Calculated properties

[r2SCAN+rVV10] LiPF6 (space group R-3): net magnetic moment = 0.00 μB per formula unit